{"formula": "Tl2BaSnTe4", "sg": "I-42m, tetragonal", "xc": "hybrid DFT (HSE06)", "calculated band gap Eg [eV]": 0.84}
{"formula": "BaSi7P10", "sg": "P1, triclinic", "xc": "hybrid DFT (HSE06)", "calculated band gap Eg [eV]": 1.37}
{"formula": "NbV14W", "sg": "Cmmm, orthorhombic", "xc": "DFT (r2SCAN)", "calculated band gap Eg [eV]": 0.00}
{"formula": "V2NbGa2", "sg": "P4/mbm, tetragonal", "case": "[110] axis strained by -2.4%, remaining dimensions unchanged", "xc": "hybrid DFT (HSE06)", "calculated band gap Eg [eV]": 0.00}